According to r²SCAN+U and HSE06, Ca5Co2Sc2O12 (space group C2) has a high-frequency dielectric constant of 4.31, an ionic dielectric constant ε_ion of 9.31, a refractive index of 2.08, a birefringence Δn of 0.275, an optical reflectivity at photon energies below E_g of 0.122 and an electronic polarizability volume of 32.0 Å³ per formula unit.
At the r²SCAN+U and HSE06 level, BaLa2Cr2TiO9 (space group Cmmm) shows a high-frequency dielectric constant of 5.20, an ionic dielectric constant ε_ion of 60.9, a refractive index of 2.28, a birefringence Δn of 0.026, an optical reflectivity at photon energies below E_g of 0.152 and an electronic polarizability volume of 25.1 Å³ per formula unit.
According to hybrid DFT (HSE06), CH4N3Rb (space group Pnma) has a high-frequency dielectric constant of 2.82, a refractive index of 1.68, a birefringence Δn of 0.124, an optical reflectivity at photon energies below E_g of 0.064 and an electronic polarizability volume of 8.00 Å³ per formula unit.
According to DFT (r2SCAN), Y3VO7 (space group C222_1) (remark: has imaginary modes) has a high-frequency dielectric constant of 5.22, a refractive index of 2.29, a birefringence Δn of 0.097, an optical reflectivity at photon energies below E_g of 0.153, an electronic polarizability volume of 19.5 Å³ per formula unit and a highest longitudinal-optic (LO) polar mode frequency of 825 cm⁻¹.
According to r²SCAN+U and HSE06, ZnFe(CO3)2 (space group P-1) has a high-frequency dielectric constant of 3.14, an ionic dielectric constant ε_ion of 5.34, a refractive index of 1.77, a birefringence Δn of 0.223, an optical reflectivity at photon energies below E_g of 0.078 and an electronic polarizability volume of 9.51 Å³ per formula unit.
At the r²SCAN and HSE06 level, Ba2Fe2OS2F2 (space group I4/mmm) shows a high-frequency dielectric constant of 4.38, an ionic dielectric constant ε_ion of 10.8, a refractive index of 2.09, a birefringence Δn of 0.207, an optical reflectivity at photon energies below E_g of 0.125 and an electronic polarizability volume of 20.5 Å³ per formula unit.
At the hybrid DFT (HSE06) level, pyrochlore Cd2Ru2O7 shows a high-frequency dielectric constant of 9.86, a refractive index of 3.14, a birefringence Δn of 0.000, an optical reflectivity at photon energies below E_g of 0.267 and an electronic polarizability volume of 23.2 Å³ per formula unit.
According to hybrid DFT (HSE06), GePO3F (space group P21/c) has a high-frequency dielectric constant of 2.76, a refractive index of 1.66, a birefringence Δn of 0.072, an optical reflectivity at photon energies below E_g of 0.062 and an electronic polarizability volume of 7.44 Å³ per formula unit.
At the DFT (r2SCAN) level, MgBeSiO4 (space group Pnma) shows a high-frequency dielectric constant of 2.80, a lowest optical phonon frequency at Γ of 37 cm⁻¹ and a highest phonon frequency at Γ with the non-analytical term correction of 1149 cm⁻¹.
According to DFT (r2SCAN), PtP2O7 (space group P2_1/c) has a high-frequency dielectric constant of 3.86, an ionic dielectric constant ε_ion of 2.38, a refractive index of 1.97, a birefringence Δn of 0.177, an optical reflectivity at photon energies below E_g of 0.106 and an electronic polarizability volume of 14.2 Å³ per formula unit.
According to hybrid DFT (HSE06), cinnabar-type HgTe has a high-frequency dielectric constant of 13.1, a refractive index of 3.62, a birefringence Δn of 0.480, an optical reflectivity at photon energies below E_g of 0.322 and an electronic polarizability volume of 11.8 Å³ per formula unit. When HgTe (F-43m) is measured, the electronic permittivity is 15.1 and the refractive index is 3.7.
According to hybrid DFT (HSE06), La4NiO8 (space group Cmmm) has a high-frequency dielectric constant of 5.05, a refractive index of 2.25, a birefringence Δn of 0.160, an optical reflectivity at photon energies below E_g of 0.147 and an electronic polarizability volume of 24.6 Å³ per formula unit.
At the hybrid DFT (HSE06) level, SiS2 (space group P2_1/c) shows a high-frequency dielectric constant of 4.24, a refractive index of 2.06, a birefringence Δn of 0.255, an optical reflectivity at photon energies below E_g of 0.120 and an electronic polarizability volume of 8.52 Å³ per formula unit.
According to DFT (r2SCAN), CuGeON (space group Pmc2_1) has a high-frequency dielectric constant of 5.14, an ionic dielectric constant ε_ion of 2.99, a refractive index of 2.27, a birefringence Δn of 0.292, an optical reflectivity at photon energies below E_g of 0.150 and an electronic polarizability volume of 7.30 Å³ per formula unit.
At the hybrid DFT (HSE06) level, monoclinic NiP2 shows a high-frequency dielectric constant of 15.0, a refractive index of 3.87, a birefringence Δn of 0.198, an optical reflectivity at photon energies below E_g of 0.348 and an electronic polarizability volume of 8.66 Å³ per formula unit.
According to hybrid DFT (HSE06), Cs3Ti2Cl9 (space group P6_3/mmc) has a high-frequency dielectric constant of 3.05, a refractive index of 1.75, a birefringence Δn of 0.008, an optical reflectivity at photon energies below E_g of 0.074 and an electronic polarizability volume of 39.1 Å³ per formula unit.